First-principles data

Formula, Theory, Remark, S_vib(300 K) [k_B per atom], Phonon zero-point energy [meV per atom]
amorphous Sb14Te86, r2SCAN+rVV10, a learned potential made the glass, 6.25, 15.8
glassy Y14.6Si12.4Al10.5O62.5, r2SCAN+rVV10, a learned potential made the glass, 2.00, 84.5
amorphous Ta67N33, DFT (r2SCAN), a learned potential made the glass; some cells are partly ordered, 3.40, 49.3
glassy Al24.8Y12.4La2.8O60, r2SCAN+rVV10, a learned potential made the glass, 2.02, 78.4
amorphous Ni59Ti25Nb9Zr7, DFT (r2SCAN), a learned potential made the glass, 3.84, 33.5
"glassy Hf–La–O–N (28 at.% Hf, 9.8 at.% La, 45.4 at.% O and 16.8 at.% N)", r2SCAN+rVV10, a learned potential made the glass, 2.69, 62.7
glassy La26.4Hf11.3O62.3, r2SCAN+rVV10, a learned potential made the glass, 3.01, 53.6
a-As19Te13Se37S31 (at.%), r2SCAN+rVV10, a learned potential made the glass, 4.87, 29.3